First-principles data

Compound & Space group & Theory & Result & experiment \\
\hline
triclinic Ca₄TiSn₃Si₄O₂₀ & P-1, triclinic & r2SCAN shifted to the HSE06 gap & refractive index at long wavelengths 1.78; electronic permittivity 3.16; refractive index at 589 nm 1.80; birefringence at long wavelengths 0.053; birefringence at 589 nm 0.057; Abbe number 47 & - \\
hexagonal CrVS₄ & P-6m2, hexagonal & r2SCAN+rVV10 shifted to the HSE06 gap & refractive index at long wavelengths 3.87; electronic permittivity 14.9; refractive index at 589 nm 3.82; birefringence at long wavelengths 1.171; birefringence at 589 nm 0.886; onset of direct absorption at 1 per μm 1.05 eV & - \\
rhombohedral KCd₂IO₆ & R3, rhombohedral & r2SCAN shifted to the HSE06 gap & refractive index at long wavelengths 1.87; electronic permittivity 3.51; refractive index at 589 nm 1.92; birefringence at long wavelengths 0.025; birefringence at 589 nm 0.027; Abbe number 27 & - \\
CsAuPuS3 & Cmcm & r2SCAN+rVV10 shifted to the HSE06 gap & refractive index at long wavelengths 2.72; electronic permittivity 7.40; refractive index at 589 nm 2.40; birefringence at long wavelengths 0.722; birefringence at 589 nm 0.166; onset of direct absorption at 1 per μm 1.42 eV & - \\
rhombohedral TlPuS₂ & R-3m, rhombohedral & r2SCAN+rVV10 shifted to the HSE06 gap & refractive index at long wavelengths 2.54; electronic permittivity 6.43; refractive index at 589 nm 2.72; birefringence at long wavelengths 0.154; birefringence at 589 nm 0.282; onset of direct absorption at 1 per μm 2.63 eV & - \\
rhombohedral K₃Na₃CoBr₈ & R-3m, rhombohedral & r2SCAN+U+rVV10 shifted to the HSE06 gap & refractive index at long wavelengths 1.67; electronic permittivity 2.79; refractive index at 589 nm 1.70; birefringence at long wavelengths 0.005; birefringence at 589 nm 0.005; Abbe number 34 & - \\
Ca3Fe3(AsO4)4 & P21/c & r2SCAN+U shifted to the HSE06 gap & refractive index at long wavelengths 1.77; electronic permittivity 3.14; refractive index at 589 nm 1.80; birefringence at long wavelengths 0.020; birefringence at 589 nm 0.022; Abbe number 38 & - \\
rhombohedral KTl₂YBr₆ & R3, rhombohedral & r2SCAN+rVV10 shifted to the HSE06 gap & refractive index at long wavelengths 1.89; electronic permittivity 3.57; refractive index at 589 nm 1.95; birefringence at long wavelengths 0.039; birefringence at 589 nm 0.045; Abbe number 22 & - \\
beta-PrZnPO & R-3m, rhombohedral & r2SCAN shifted to the HSE06 gap & refractive index at long wavelengths 2.77; electronic permittivity 7.70; refractive index at 589 nm 3.03; birefringence at long wavelengths 0.022; birefringence at 589 nm 0.061; onset of direct absorption at 1 per μm 2.69 eV & - \\
Bi4Te2O9Br2 & P4mm & r2SCAN+rVV10 shifted to the HSE06 gap & refractive index at long wavelengths 2.39; electronic permittivity 5.72; refractive index at 589 nm 2.49; birefringence at long wavelengths 0.175; birefringence at 589 nm 0.203; Abbe number 19 & - \\
orthorhombic BiSc₂OsO₈ & Cmmm, orthorhombic & r2SCAN shifted to the HSE06 gap & refractive index at long wavelengths 3.30; electronic permittivity 10.9; birefringence at long wavelengths 2.152; birefringence at 589 nm 0.500; onset of direct absorption at 1 per μm 1.14 eV; theoretical onset above band gap 0.08 eV & - \\
orthorhombic C₅H₄NI & Fdd2, orthorhombic & r2SCAN+rVV10 shifted to the HSE06 gap & refractive index at long wavelengths 1.88; electronic permittivity 3.55; refractive index at 589 nm 1.94; birefringence at long wavelengths 0.498; birefringence at 589 nm 0.562; Abbe number 21 & - \\
K2CoS2 & Ibam & r2SCAN+rVV10 shifted to the HSE06 gap & refractive index at long wavelengths 1.91; electronic permittivity 3.66; refractive index at 589 nm 1.98; birefringence at long wavelengths 0.152; birefringence at 589 nm 0.190; Abbe number 19 & - \\
Pa2N3F & C2/m & r2SCAN shifted to the HSE06 gap & refractive index at long wavelengths 2.78; electronic permittivity 7.70; refractive index at 589 nm 2.99; birefringence at long wavelengths 0.059; birefringence at 589 nm 0.077; Abbe number 9.5 & - \\
SrLaAuTe3 & Pnma & r2SCAN+rVV10 shifted to the HSE06 gap & refractive index at long wavelengths 2.97; electronic permittivity 8.85; refractive index at 589 nm 3.56; birefringence at long wavelengths 0.026; birefringence at 589 nm 0.067; onset of direct absorption at 1 per μm 1.76 eV & - \\
triclinic GaSe₂ & P-1, triclinic & r2SCAN+rVV10 shifted to the HSE06 gap & refractive index at long wavelengths 2.53; electronic permittivity 6.43; refractive index at 589 nm 2.73; birefringence at long wavelengths 0.246; birefringence at 589 nm 0.288; onset of direct absorption at 1 per μm 1.76 eV & - \\
trigonal AgZnCrF₆ & P-31c, trigonal & r2SCAN+U shifted to the HSE06 gap & refractive index at long wavelengths 1.56; electronic permittivity 2.43; refractive index at 589 nm 1.58; birefringence at long wavelengths 0.019; birefringence at 589 nm 0.019; Abbe number 48 & - \\
triclinic AsOF₃ & P1, triclinic & r2SCAN+rVV10 shifted to the HSE06 gap & refractive index at long wavelengths 1.54; electronic permittivity 2.37; refractive index at 589 nm 1.55; birefringence at long wavelengths 0.062; birefringence at 589 nm 0.066; Abbe number 65 & - \\
orthorhombic Rb₃Cu₂Cl₇ & Ccce, orthorhombic & r2SCAN+rVV10 shifted to the HSE06 gap & refractive index at long wavelengths 2.01; electronic permittivity 4.04; refractive index at 589 nm 2.30; birefringence at long wavelengths 0.139; birefringence at 589 nm 0.215; onset of direct absorption at 1 per μm 2.48 eV & - \\
orthorhombic C₁₂H₈Br₂O & Ccc2, orthorhombic & r2SCAN+rVV10 shifted to the HSE06 gap & refractive index at long wavelengths 1.82; electronic permittivity 3.32; refractive index at 589 nm 1.88; birefringence at long wavelengths 0.389; birefringence at 589 nm 0.440; Abbe number 21 & - \\
tetragonal Cd₂AsBr & I-42d, tetragonal & r2SCAN+rVV10 shifted to the HSE06 gap & refractive index at long wavelengths 2.54; electronic permittivity 6.43; refractive index at 589 nm 2.80; birefringence at long wavelengths 0.111; birefringence at 589 nm 0.207; onset of direct absorption at 1 per μm 1.49 eV & - \\
TlSr2NdCu2O7 & Pmm2 & r2SCAN shifted to the HSE06 gap & refractive index at long wavelengths 2.31; electronic permittivity 5.36; refractive index at 589 nm 2.50; birefringence at long wavelengths 0.094; birefringence at 589 nm 0.201; onset of direct absorption at 1 per μm 3.00 eV & - \\
orthorhombic Pb₆WO₆(BO₃)₂ & Cmcm, orthorhombic & r2SCAN+rVV10 shifted to the HSE06 gap & refractive index at long wavelengths 2.15; electronic permittivity 4.64; refractive index at 589 nm 2.23; birefringence at long wavelengths 0.019; birefringence at 589 nm 0.021; Abbe number 20 & - \\
orthorhombic LaN & Pmmn, orthorhombic & r2SCAN shifted to the HSE06 gap & refractive index at long wavelengths 2.99; electronic permittivity 8.96; refractive index at 589 nm 2.82; birefringence at long wavelengths 0.154; birefringence at 589 nm 0.146; onset of direct absorption at 1 per μm 1.11 eV & - \\
monoclinic Ga₆Cr₄Se₁₅ & Cm, monoclinic & r2SCAN shifted to the HSE06 gap & refractive index at long wavelengths 3.12; electronic permittivity 9.70; refractive index at 589 nm 3.29; birefringence at long wavelengths 0.348; birefringence at 589 nm 0.363; onset of direct absorption at 1 per μm 0.78 eV & - \\
triclinic C₂₀H₁₂Br₂N₂ & P-1, triclinic & r2SCAN+rVV10 shifted to the HSE06 gap & refractive index at long wavelengths 1.94; electronic permittivity 3.75; refractive index at 589 nm 2.04; birefringence at long wavelengths 0.530; birefringence at 589 nm 0.674; Abbe number 10 & - \\
trigonal RbAgSO₄ & P31c, trigonal & r2SCAN shifted to the HSE06 gap & refractive index at long wavelengths 1.60; electronic permittivity 2.56; refractive index at 589 nm 1.61; birefringence at long wavelengths 0.010; birefringence at 589 nm 0.011; Abbe number 62 & - \\
monoclinic Y₃NTe₃ & P2₁/c, monoclinic & r2SCAN+rVV10 shifted to the HSE06 gap & refractive index at long wavelengths 2.84; electronic permittivity 8.08; refractive index at 589 nm 3.35; birefringence at long wavelengths 0.147; birefringence at 589 nm 0.425; onset of direct absorption at 1 per μm 2.16 eV & - \\
triclinic C₁₇H₁₃ClO₆ & P-1, triclinic & r2SCAN+rVV10 shifted to the HSE06 gap & refractive index at long wavelengths 1.73; electronic permittivity 3.00; refractive index at 589 nm 1.76; birefringence at long wavelengths 0.172; birefringence at 589 nm 0.191; Abbe number 36 & - \\
LiMnP2O7 & C2 & r2SCAN+U shifted to the HSE06 gap & refractive index at long wavelengths 1.76; electronic permittivity 3.10; refractive index at 589 nm 1.80; birefringence at long wavelengths 0.178; birefringence at 589 nm 0.223; Abbe number 20 & - \\
orthorhombic Ag₂SO₄ & Fddd, orthorhombic & r2SCAN shifted to the HSE06 gap & refractive index at long wavelengths 1.80; electronic permittivity 3.23; refractive index at 589 nm 1.82; birefringence at long wavelengths 0.031; birefringence at 589 nm 0.035; Abbe number 43 & refractive index 1.758 \\
orthorhombic PaNCl & Pmmn, orthorhombic & r2SCAN+rVV10 shifted to the HSE06 gap & refractive index at long wavelengths 2.75; electronic permittivity 7.56; refractive index at 589 nm 2.40; birefringence at long wavelengths 0.771; birefringence at 589 nm 1.480; onset of direct absorption at 1 per μm 1.61 eV & - \\